Simulation summary

| compound | space group | method | result |
|---|---|---|---|
| Pt4TiZr2Si4 | Immm | HSE | conventional cell volume (22 atoms) 349.8 Å³; volume per atom 15.90 Å³ |
| GaSeF | C2/m | SCAN+rVV10 | conventional cell volume (Z = 4) 228.5 Å³ |
| MnV5 | Cmmm | r²SCAN | conventional cell volume (12 atoms) 156.6 Å³ |
| FeZr3N | Cmcm | r2SCAN+rVV10 | conventional cell volume 318.6 Å³; number of atoms in the cell 20 |
| Co2NiAg3 | P3m1 | EAM (force field) | conventional cell volume (6 atoms) 86.00 Å³; volume per atom 14.33 Å³ |
| AgRu4MoNb2 | P4/mmm | HSE | conventional cell volume (Z = 1) 120.7 Å³ |
| Hf2SiGe | Amm2 | LAK | conventional cell volume 142.9 Å³; number of formula units Z 2 |
| Sn2InTe2I | Cmcm | r2SCAN+rVV10 | conventional cell volume (Z = 4) 792.7 Å³ |
| CoScC | P42/mmc | r²SCAN | conventional cell volume 78.12 Å³; number of atoms in the cell 6 |
| Sn2GeSeTe2 | P-3m1 | r²SCAN | conventional cell volume 171.4 Å³; number of atoms in the cell 6 |
| AgMoCa2O6 | C2/m | optB88-vdW | conventional cell volume (20 atoms) 264.4 Å³; volume per atom 13.22 Å³ |
| SnIn2ZnO6 | P-6m2 | PET-OMAD-S (machine-learned potential) | conventional cell volume 126.7 Å³; number of formula units Z 1 |
| Nb2LaNaO6 | P4/mmm | r²SCAN | conventional cell volume (Z = 1) 129.2 Å³; volume per atom 12.92 Å³ |
| PdV5Nb3 | Imm2 | GGA-PBEsol | conventional cell volume (18 atoms) 264.7 Å³ |
| PbTiCa2O6 | Fm-3m | SevenNet-0 (machine-learned potential) | conventional cell volume (Z = 4) 535.3 Å³ |
| Hf2TiSi3O12 | P2 | MACE-MPA-0 (machine-learned potential) | conventional cell volume (18 atoms) 288.7 Å³; volume per atom 16.04 Å³ |
| Pd2Ta4N | Fd-3m | r²SCAN | conventional cell volume (112 atoms) 1682 Å³; volume per atom 15.02 Å³ |
| Pb3NiLa5 | P63/mcm | r²SCAN | conventional cell volume 579.6 Å³; number of atoms in the cell 18 |
| ottemannite Sn2S3 | - | HSE06+D3 | conventional cell volume 446.0 Å³; number of atoms in the cell 20 |
| TiZrC2 | R-3m | GGA-PBEsol | conventional cell volume (hexagonal axes) 135.9 Å³; number of formula units Z 3 |
| ZnCoTeO3Br2 | Pccn | r2SCAN+U+rVV10 | conventional cell volume (Z = 8) 1281 Å³ |
| NbMn2S6 | C2/m | r²SCAN | conventional cell volume (18 atoms) 358.0 Å³; volume per atom 19.89 Å³ |
| AlPt3 | Pm-3m | r²SCAN | conventional cell volume 58.91 Å³; number of formula units Z 1; volume per atom 14.73 Å³ |
| InZnCsBr2Cl4 | C2 | PET-OMAD-S (machine-learned potential) | conventional cell volume 582.4 Å³; number of formula units Z 2; volume per atom 32.36 Å³ |
| cubic perovskite PbKBr3 | Pm-3m | SCAN | conventional cell volume (Z = 1) 204.7 Å³ |
| PdH2S4 | C2/m | r2SCAN+rVV10 | conventional cell volume 236.6 Å³; number of formula units Z 2; volume per atom 16.90 Å³ |
| HfZr3O8 | I-42m | GGA-PBE | conventional cell volume 275.2 Å³; number of formula units Z 2 |
| CuMnAs | P-62m | r²SCAN | conventional cell volume (Z = 3) 136.3 Å³; volume per atom 15.15 Å³ |
| Ni4ZrTi2Si4 | Immm | vdW-DF2 | conventional cell volume 312.1 Å³; number of formula units Z 2 |
| VLi6Br8 | Fm-3m | r²SCAN | conventional cell volume 1298 Å³; number of atoms in the cell 60 |
| BaTl2Mo2O8 | R-3m | SevenNet-0 (machine-learned potential) | conventional cell volume (hexagonal axes, 39 atoms) 756.7 Å³ |
| Hf3Sb | I-4 | GGA-PBEsol | conventional cell volume 693.1 Å³; number of formula units Z 8 |